Calculated properties

r²SCAN run on Ti2ZnC MAX phase finished: wavelength (dip in reflectance) = 520 nm, reflectance (dip in reflectance) = 35 %